Calculated properties

With r²SCAN+rVV10, we obtain for La6IrSe3S2 in #12 an absorption of a small sphere in water (400 to 700 nm) of 16 μm²/μm³ and an absorption of a small sphere in water (700 to 1350 nm) of 18 μm²/μm³.

Calculations on ZnVSiO5 in #2 with r²SCAN+U yield a rms displacement at 298 K (Si, a) of 0.055 Å, a rms displacement at 298 K (Si, b) of 0.062 Å, a rms displacement at 298 K (Si, c) of 0.068 Å, a rms displacement at 298 K (O, a) of 0.074 Å, a rms displacement at 298 K (O, b) of 0.081 Å and a rms displacement at 298 K (O, c) of 0.084 Å.

Calculations on Cs2TeSeS(1 0 -1) surface in #9 with r²SCAN+rVV10 yield a surface energy of 0.32 J/m2.

With PET-OMAD-S (machine-learned potential), we obtain for a neutral Al monovacancy (V_Al) (2-fold site) in SrAg2Al5 in #71 (32-atom cell, from the pure elements) a defect formation energy of 0.81 eV.